DFT results

* NaAg2PS4 [I-42m]: DFT-HSE06 unit cell volume (Z = 2) 365.1 Å³
* Mn2Co2IrPtAl2 [P-4m2]: DFT-r2SCAN volume of the conventional unit cell (8 atoms) 103.7 Å³
* Ca2Mn2SbAs3 [Imm2]: r2SCAN+rVV10 conventional cell volume 351.7 Å³, number of formula units Z 2, volume per atom 21.98 Å³
* Y3As2Se [C2/m]: OFR2 conventional cell volume 284.6 Å³, number of atoms in the cell 12